Heusler NbRu2Al, uniaxially strained by -0.8% along [001] by SevenNet-0 (machine-learned potential) => lowest optical phonon at the zone centre (negative if imaginary) 27.78 cm⁻¹
monoclinic BaZrSiO5 (100) (space group C2/c, monoclinic), top layer O, then O and BaZrSiO by DFT-r2SCAN => filled surface states above valence top 0.24 eV, tensile surface stress averaged over directions 2.4 N/m
Ag3Pd2Sn (space group C2), at 5 GPa by DFT-PBEsol => volume 16.0 Å³ per atom
Mg0.938Cu0.062O (space group Fm-3m, cubic), random solid solution by DFT-r2SCAN => mean nearest neighbour distances (Mg–O) 2.10 Å, mean nearest neighbour distances (Cu–O) 2.12 Å